Simulation summary

Compound	Space group	Case	Functional	Remark	Result
ZrSiO4 glass	-	P_Si, avg. over sites	DFT-HSE06	this method failed its lab check; a learned potential made the glass; the carrier often lies away from the defect	charge-state transition level (+/0) referenced to the VBM 4.72 eV; charge-state transition level (+/0) under the CBM 0.85 eV; charge-state transition level (0/-) referenced to the VBM 3.72 eV; charge-state transition level (0/-) under the CBM 1.85 eV
β-gallium(III) oxide	-	nearest-neighbor Be_Ga–In_Ga pair	PBE0	-	charge-state transition level (+/0) referenced to the VBM 0.94 eV; charge-state transition level (0/-) referenced to the VBM 1.55 eV
Cu2MgSiSe4	Pmn21, orthorhombic	v_Se, Wyckoff position 2a (0, 0.35, 0.89)	DFT-HSE06	further charges may be stable	charge-state transition level (2+/+) referenced to the VBM 0.15 eV; charge-state transition level (2+/+) under the CBM 2.03 eV; charge-state transition level (+/0) referenced to the VBM 0.28 eV; charge-state transition level (+/0) under the CBM 1.90 eV
TmOI	P4/nmm	interstitial Tm	DD-RSH-CAM	4f levels left out	charge-state transition level (3+/2+) referenced to the VBM 1.97 eV; charge-state transition level (3+/2+) under the CBM 3.01 eV; charge-state transition level (2+/+) referenced to the VBM 3.39 eV; charge-state transition level (2+/+) under the CBM 1.59 eV; charge-state transition level (+/0) referenced to the VBM 3.86 eV; charge-state transition level (+/0) under the CBM 1.12 eV
Cu2CdGeTe2S2	C2, monoclinic	In_Cd	DFT-HSE06	-	charge-state transition level (+/0) referenced to the VBM 1.04 eV; charge-state transition level (+/0) under the CBM 0.00 eV
La2Si2O7 glass	-	Ba_La, avg. over sites	DFT-r2SCAN	the same calculation in HSE06 failed its lab check; a learned potential made the glass	charge-state transition level (0/-) referenced to the VBM 0.49 eV
TmAcWO6	P312, no. 149	Tm antisite on the Ac site	r2SCAN with HSE06 band edges	4f levels left out	charge-state transition level (+/0) referenced to the VBM 1.10 eV; charge-state transition level (+/0) under the CBM 3.58 eV
h-boron nitride	-	nearest-neighbor Be_B–N_B pair	DFT-r2SCAN	-	charge-state transition level (+/0) referenced to the VBM 1.12 eV; charge-state transition level (0/-) referenced to the VBM 2.71 eV
W2Se3S	P-6m2, hexagonal	v_S	r2SCAN+rVV10 with HSE06 band edges	-	charge-state transition level (0/-) referenced to the VBM 0.81 eV; charge-state transition level (0/-) under the CBM 0.11 eV
Ba3HfF10	Cmcm, orthorhombic	H_i	DFT-HSE06	-	charge-state transition level (+/-) referenced to the VBM 5.99 eV; charge-state transition level (+/-) under the CBM 2.96 eV
CuAu-type InGaAs2	-	nearest-neighbor Si_Ga–H_i pair, ordered alloy phase	DFT-HSE06	Si_Ga–H_i(+2) can rearrange into a lower defect	charge-state transition level (2+/0) referenced to the VBM 0.28 eV; charge-state transition level (2+/0) under the CBM 0.35 eV
monoclinic zirconium dioxide	-	nearest-neighbor Sr_Zr–Ta_Zr pair	PBE0	-	charge-state transition level (-/2-) referenced to the VBM 5.31 eV
Be2Si2AsP3	C2, monoclinic	C_P, site 2b, x/a = 0, y/b = 0.23, z/c = 0.5	DFT-HSE06	-	charge-state transition level (0/-) referenced to the VBM 0.06 eV; charge-state transition level (0/-) under the CBM 1.62 eV
CaSnO3 (calcium stannate)	Pnma, orthorhombic	O_i	r2SCAN with HSE06 band edges	-	charge-state transition level (2+/+) referenced to the VBM 0.75 eV; charge-state transition level (2+/+) under the CBM 3.44 eV; charge-state transition level (+/0) referenced to the VBM 1.19 eV; charge-state transition level (+/0) under the CBM 3.00 eV; charge-state transition level (0/2-) referenced to the VBM 3.34 eV; charge-state transition level (0/2-) under the CBM 0.85 eV
HoTaO4	C2/c	interstitial Ho	r2SCAN with HSE06 band edges	4f levels left out	charge-state transition level (2-/3-) referenced to the VBM 5.31 eV; charge-state transition level (2-/3-) under the CBM 0.41 eV
cubic yttria	-	nearest-neighbor Hf_Y–Si_Y pair	DFT-HSE06	-	charge-state transition level (3+/2+) referenced to the VBM 0.52 eV; charge-state transition level (3+/2+) under the CBM 5.14 eV; charge-state transition level (2+/0) referenced to the VBM 4.33 eV; charge-state transition level (2+/0) under the CBM 1.32 eV; charge-state transition level (0/-) referenced to the VBM 5.06 eV; charge-state transition level (0/-) under the CBM 0.60 eV
orthorhombic perovskite strontium stannate	Pnma, orthorhombic	v_Sn	r2SCAN with HSE06 band edges	-	charge-state transition level (3-/4-) referenced to the VBM 2.13 eV; charge-state transition level (3-/4-) under the CBM 1.40 eV
Mg4ZnO5	C2/m, monoclinic	Li_Zn	DD-RSH-CAM	further charges may be stable	charge-state transition level (0/-) referenced to the VBM 1.51 eV; charge-state transition level (0/-) under the CBM 5.79 eV
Ga4SiO8	C2/m, monoclinic	Mg_Ga, 4i site at (0.24, 0, 0.64)	DD-RSH-CAM	further charges may be stable	charge-state transition level (0/-) referenced to the VBM 2.14 eV; charge-state transition level (0/-) under the CBM 4.19 eV
SrLaInO4	Pca21, orthorhombic	v_In	r2SCAN with HSE06 band edges	further charges may be stable	charge-state transition level (+/2-) referenced to the VBM 1.12 eV; charge-state transition level (+/2-) under the CBM 3.18 eV; charge-state transition level (2-/3-) referenced to the VBM 1.51 eV; charge-state transition level (2-/3-) under the CBM 2.80 eV
w-aluminum nitride	-	nearest-neighbor Be_Al–Hf_Al pair	DFT-r2SCAN	-	charge-state transition level (+/0) referenced to the VBM -0.03 eV; charge-state transition level (0/-) referenced to the VBM 4.78 eV
2H-tungsten disulfide	-	K_i	DFT-HSE06	-	charge-state transition level (+/0) referenced to the VBM 1.51 eV; charge-state transition level (+/0) under the CBM 0.08 eV
AgScP2S6	P-31c, trigonal	v_Sc	DFT-HSE06	further charges may be stable	charge-state transition level (0/-) referenced to the VBM 0.78 eV; charge-state transition level (0/-) under the CBM 2.18 eV; charge-state transition level (2-/3-) referenced to the VBM 1.96 eV; charge-state transition level (2-/3-) under the CBM 1.00 eV
sulvanite Cu3NbTe4	P-43m, cubic	Te_i	r2SCAN+rVV10 with HSE06 band edges	further charges may be stable	charge-state transition level (+/0) referenced to the VBM 0.54 eV; charge-state transition level (+/0) under the CBM 0.99 eV; charge-state transition level (0/-) referenced to the VBM 1.41 eV; charge-state transition level (0/-) under the CBM 0.11 eV
orthorhombic vanadium(V) oxide	Pmmn, orthorhombic	Ti_V	r2SCAN+rVV10 with HSE06 band edges	-	charge-state transition level (2+/+) referenced to the VBM 1.27 eV; charge-state transition level (2+/+) under the CBM 1.99 eV; charge-state transition level (+/-) referenced to the VBM 1.51 eV; charge-state transition level (+/-) under the CBM 1.75 eV
In7AlAs8	F-43m, cubic	Mg_Al	r2SCAN+rVV10 with HSE06 band edges	-	charge-state transition level (0/-) referenced to the VBM 0.04 eV; charge-state transition level (0/-) under the CBM 0.66 eV
BaAl2(P2O7)2	P-1	O vacancy, site 2i at 0.07 0.68 0.26	r2SCAN with HSE06 band edges	-	charge-state transition level (2+/+) referenced to the VBM 2.47 eV; charge-state transition level (2+/+) under the CBM 5.00 eV; charge-state transition level (+/0) referenced to the VBM 2.51 eV; charge-state transition level (+/0) under the CBM 4.96 eV; charge-state transition level (0/-) referenced to the VBM 6.80 eV; charge-state transition level (0/-) under the CBM 0.67 eV
ferroelectric orthorhombic hafnia	-	nearest-neighbor Sc_Hf–Sc_Hf pair	DFT-r2SCAN	the host may rearrange around Sc_Hf–Sc_Hf(+1)	charge-state transition level (+/0) referenced to the VBM -0.08 eV
CuMg2AlSe4	I-42m, tetragonal	Mg_Cu	DFT-HSE06	-	charge-state transition level (+/0) referenced to the VBM 2.67 eV; charge-state transition level (+/0) under the CBM 0.04 eV
KLaS2	R-3m	Cl on S's site	DFT-HSE06	-	charge-state transition level (+/0) referenced to the VBM 3.42 eV; charge-state transition level (+/0) under the CBM 0.07 eV
CdPtGeO5	C2/c, monoclinic	F_O, crystallographic site 4e, x/a = 0, y/b = 0.09, z/c = 0.25	DFT-HSE06	-	charge-state transition level (+/0) referenced to the VBM 1.75 eV; charge-state transition level (+/0) under the CBM 0.61 eV; charge-state transition level (0/-) referenced to the VBM 1.79 eV; charge-state transition level (0/-) under the CBM 0.57 eV
LiCuCO3	P21/c, monoclinic	H_i	DFT-HSE06	-	charge-state transition level (+/0) referenced to the VBM 0.20 eV; charge-state transition level (+/0) under the CBM 3.37 eV; charge-state transition level (0/-) referenced to the VBM 1.60 eV; charge-state transition level (0/-) under the CBM 1.96 eV